{"formula": "a-Si-N-C (36 at.% N and 5 at.% C, balance Si, 2.618 g/cc)", "xc": "r2SCAN+rVV10", "remark": "a learned potential made the glass", "glass-limit thermal conductivity at 300 K from Cahill's formula [W/(m·K)]": 1.4, "glass-limit thermal conductivity from Cahill's formula for T ≫ ΘD [W/(m·K)]": 1.8, "compressional wave velocity [km s⁻¹]": 8.76, "transverse sound velocity vt [km s⁻¹]": 5.18}
{"formula": "a-Al0.53Hf0.36Si0.11O1.74", "xc": "r2SCAN+rVV10", "remark": "a learned potential made the glass", "glass-limit thermal conductivity at 300 K from Cahill's formula [W/(m·K)]": 1.1, "glass-limit thermal conductivity from Cahill's formula for T ≫ ΘD [W/(m·K)]": 1.3, "compressional wave velocity [km s⁻¹]": 5.76, "transverse sound velocity vt [km s⁻¹]": 3.11}
{"formula": "amorphous Zr49Si35Hf16 oxide", "xc": "r2SCAN+rVV10", "remark": "a learned potential made the glass", "glass-limit thermal conductivity at 300 K from Cahill's formula [W/(m·K)]": 0.99, "glass-limit thermal conductivity from Cahill's formula for T ≫ ΘD [W/(m·K)]": 1.1, "compressional wave velocity [km s⁻¹]": 5.23, "transverse sound velocity vt [km s⁻¹]": 2.86}
{"formula": "a-Ta0.74Ge0.26O2.37", "xc": "r2SCAN+rVV10", "remark": "a learned potential made the glass", "glass-limit thermal conductivity at 300 K from Cahill's formula [W/(m·K)]": 0.77, "glass-limit thermal conductivity from Cahill's formula for T ≫ ΘD [W/(m·K)]": 0.83, "compressional wave velocity [km s⁻¹]": 4.09, "transverse sound velocity vt [km s⁻¹]": 2.26}
{"formula": "a-Ti0.67Bi0.33O1.83", "xc": "r2SCAN+rVV10", "remark": "a learned potential made the glass", "glass-limit thermal conductivity at 300 K from Cahill's formula [W/(m·K)]": 0.86, "glass-limit thermal conductivity from Cahill's formula for T ≫ ΘD [W/(m·K)]": 0.95, "compressional wave velocity [km s⁻¹]": 4.48, "transverse sound velocity vt [km s⁻¹]": 2.45}
{"formula": "amorphous Si78B22 oxynitride with 70% N", "xc": "r2SCAN+rVV10", "remark": "a learned potential made the glass", "glass-limit thermal conductivity at 300 K from Cahill's formula [W/(m·K)]": 1.5, "glass-limit thermal conductivity from Cahill's formula for T ≫ ΘD [W/(m·K)]": 2.2, "compressional wave velocity [km s⁻¹]": 9.19, "transverse sound velocity vt [km s⁻¹]": 5.22}
{"formula": "amorphous silicon strontium aluminum zirconium oxynitride (Si0.28Sr0.26Al0.23Zr0.23O0.746N0.586)", "xc": "r2SCAN+rVV10", "remark": "a learned potential made the glass", "glass-limit thermal conductivity at 300 K from Cahill's formula [W/(m·K)]": 1.0, "glass-limit thermal conductivity from Cahill's formula for T ≫ ΘD [W/(m·K)]": 1.2, "compressional wave velocity [km s⁻¹]": 5.94, "transverse sound velocity vt [km s⁻¹]": 3.16}
{"formula": "a-Se0.61Ga0.25Ge0.14", "xc": "r2SCAN+rVV10", "remark": "a learned potential made the glass; its conductivities tend to be high", "glass-limit thermal conductivity at 300 K from Cahill's formula [W/(m·K)]": 0.37, "glass-limit thermal conductivity from Cahill's formula for T ≫ ΘD [W/(m·K)]": 0.38, "compressional wave velocity [km s⁻¹]": 2.88, "transverse sound velocity vt [km s⁻¹]": 1.63}
{"formula": "a-Si₀.₇₁Y₀.₂₉OxNy (N/(N+O) = 0.39)", "xc": "r2SCAN+rVV10", "remark": "a learned potential made the glass", "glass-limit thermal conductivity at 300 K from Cahill's formula [W/(m·K)]": 1.2, "glass-limit thermal conductivity from Cahill's formula for T ≫ ΘD [W/(m·K)]": 1.4, "compressional wave velocity [km s⁻¹]": 6.62, "transverse sound velocity vt [km s⁻¹]": 3.70}
{"formula": "a-Te0.51Ga0.19Se0.19Si0.11", "xc": "r2SCAN+rVV10", "remark": "a learned potential made the glass; its conductivities tend to be high", "glass-limit thermal conductivity at 300 K from Cahill's formula [W/(m·K)]": 0.26, "glass-limit thermal conductivity from Cahill's formula for T ≫ ΘD [W/(m·K)]": 0.26, "compressional wave velocity [km s⁻¹]": 2.31, "transverse sound velocity vt [km s⁻¹]": 1.30}
{"formula": "a-As0.4Se0.35Ge0.25", "xc": "r2SCAN+rVV10", "remark": "a learned potential made the glass; its conductivities tend to be high", "glass-limit thermal conductivity at 300 K from Cahill's formula [W/(m·K)]": 0.34, "glass-limit thermal conductivity from Cahill's formula for T ≫ ΘD [W/(m·K)]": 0.34, "compressional wave velocity [km s⁻¹]": 2.67, "transverse sound velocity vt [km s⁻¹]": 1.46}
{"formula": "a-Se0.57As0.34In0.09", "xc": "r2SCAN+rVV10", "remark": "a learned potential made the glass; its conductivities tend to be high", "glass-limit thermal conductivity at 300 K from Cahill's formula [W/(m·K)]": 0.27, "glass-limit thermal conductivity from Cahill's formula for T ≫ ΘD [W/(m·K)]": 0.28, "compressional wave velocity [km s⁻¹]": 2.27, "transverse sound velocity vt [km s⁻¹]": 1.21}